Computed values

Ti2IrPdCu2Ga2 in P-4m2
functional: r²SCAN
ε′(633 nm): 3.5
imaginary dielectric function ε2(633 nm): 25

VWIr2 in Cmmm
functional: r²SCAN
ε′(633 nm): 11
imaginary dielectric function ε2(633 nm): 29

SrPdGaSi2 in No. 119
functional: r²SCAN
ε′(633 nm): 5.0
imaginary dielectric function ε2(633 nm): 17

LuZn12 in No. 139
functional: r²SCAN
ε′(633 nm): 2.6
imaginary dielectric function ε2(633 nm): 34

La2Rh3Bi2 in No. 199
functional: r²SCAN
ε′(633 nm): 2.4
imaginary dielectric function ε2(633 nm): 15

Ba4PdAg3 in No. 25
functional: r²SCAN
ε′(633 nm): -2.3
imaginary dielectric function ε2(633 nm): 10

Ba2SiN2 in No. 64
functional: r²SCAN
ε′(633 nm): 5.5
imaginary dielectric function ε2(633 nm): 2.8

V6MoFe in Cmmm
functional: r²SCAN
ε′(633 nm): -4.2
imaginary dielectric function ε2(633 nm): 28

TiPd3Cu in No. 63
functional: r²SCAN
ε′(633 nm): 4.3
imaginary dielectric function ε2(633 nm): 31

Ti2Pt2In in No. 127
functional: r²SCAN
ε′(633 nm): 0.84
imaginary dielectric function ε2(633 nm): 26

HfRhPt4 in No. 12
functional: r²SCAN
ε′(633 nm): -10
imaginary dielectric function ε2(633 nm): 24

Zr8ON2 in No. 12
functional: r²SCAN
ε′(633 nm): 3.4
imaginary dielectric function ε2(633 nm): 20

ErAgSn in No. 186
functional: r²SCAN
ε′(633 nm): 15
imaginary dielectric function ε2(633 nm): 34

Pt2InGa in P21/m
functional: r²SCAN
ε′(633 nm): -2.5
imaginary dielectric function ε2(633 nm): 14

Sr3Fe2TiO9 in No. 164
functional: r²SCAN+U
ε′(633 nm): 2.7
imaginary dielectric function ε2(633 nm): 2.9

SrCu2Si in No. 166
functional: r²SCAN
ε′(633 nm): -4.2
imaginary dielectric function ε2(633 nm): 15

Ca3Zn2Ga9 in No. 71
functional: r²SCAN
ε′(633 nm): 0.32
imaginary dielectric function ε2(633 nm): 30

LaNi3 in No. 166
functional: r²SCAN
ε′(633 nm): -2.1
imaginary dielectric function ε2(633 nm): 27

HfTiZn2 in P4/mmm
functional: r²SCAN
ε′(633 nm): -1.7
imaginary dielectric function ε2(633 nm): 24

Ti4CuC3 in No. 194
functional: r²SCAN
ε′(633 nm): 3.4
imaginary dielectric function ε2(633 nm): 19

Y5TiN6 in No. 12
functional: r²SCAN
ε′(633 nm): 6.5
imaginary dielectric function ε2(633 nm): 1.6

Pd2ZnAl8 in No. 12
functional: r²SCAN
ε′(633 nm): -8.5
imaginary dielectric function ε2(633 nm): 39

VCrRuGe in No. 216
functional: r²SCAN
ε′(633 nm): 28
imaginary dielectric function ε2(633 nm): 22

Rh2CoGa in No. 123
functional: r²SCAN
ε′(633 nm): -0.71
imaginary dielectric function ε2(633 nm): 22